crystal & symmetry & system & functional & result \\
\hline
cubic AuSr & Pm$\bar{3}$m & wavelength: 633, thickness: 10 & DFT-PBEsol & minimum plasma frequency over polarization directions 6.19 eV; second-largest principal plasma energy ħω_p as a fraction of the largest 1; reflectance at 633 nm 47 %; Q$_{LSP}$ (−ε′/ε″) at 633 nm 0.52; CIE L* 65; a* (CIE 1976 L*a*b*) 15 \\
hexagonal AuCuBa & P6$_{3}$/mmc & wavelength: 633, thickness: 10 & DFT (r2SCAN) & minimum plasma frequency over polarization directions 3.33 eV; second-largest principal plasma energy ħω_p as a fraction of the largest 1; reflectance at 633 nm 51 %; Q$_{LSP}$ (−ε′/ε″) at 633 nm 0.25; CIE L* 74; a* (CIE 1976 L*a*b*) 7 \\
rhombohedral Ti$_{2}$Sc$_{3}$N$_{5}$ & R$\bar{3}$m & - & DFT (r2SCAN) & minimum plasma frequency over polarization directions 3.18 eV; planar-surface α$_{s}$ 52 %; Q$_{LSP}$ (−ε′/ε″) at 633 nm 0.00; reflectance at 633 nm 17 %; light transmittance τ$_{v}$ of a layer of thickness 10 nm under daylight illumination 69 %; difference in %R between polarizations (λ = 633 nm) 3 points \\
tetragonal SnMg & P4/mmm & wavelength: 532, thickness: 10 & DFT-PBEsol & minimum plasma frequency over polarization directions 8.08 eV; reflectance at 532 nm 78 %; Q$_{LSP}$ (−ε′/ε″) at 532 nm 1.42; CIE L* 90; a* (CIE 1976 L*a*b*) -2; colour coordinate b* 5 \\